Task: estimate the r2SCAN result for the (010) surface plane of Ca1 Cd1 O14 Ta3 Tl3 in C2/c (remark: a learned potential puts a cut that couldn't be used 0.20 J/m² lower).
Answer: surface ionisation energy I at the semilocal level 6.94 eV and depth of the conduction band minimum below the vacuum level in semilocal DFT 5.10 eV

Task: estimate the r2SCAN+rVV10 result for the (010) surface plane of Ge1 Li1 Sb1 Se3 in Pmn21.
Answer: surface ionisation energy I at the semilocal level 4.34 eV and depth of the conduction band minimum below the vacuum level in semilocal DFT 4.17 eV

Q: What does r2SCAN give for the (01-1) surface plane of Al5 Ba2 Li1 Mg2 N8 in P-1?
A: The surface ionisation energy I at the semilocal level is 2.53 eV and the depth of the conduction band minimum below the vacuum level in semilocal DFT is -0.32 eV.

Task: estimate the r2SCAN+rVV10 result for the (001) surface of CrTe3O12 in P21.
Answer: surface ionisation energy I at the semilocal level 9.21 eV and depth of the conduction band minimum below the vacuum level in semilocal DFT 7.38 eV

Q: What does r2SCAN+rVV10 give for the (010) surface of Zn3IO5F3 in Cmmm?
A: The surface ionisation energy I at the semilocal level is 8.20 eV and the depth of the conduction band minimum below the vacuum level in semilocal DFT is 6.89 eV.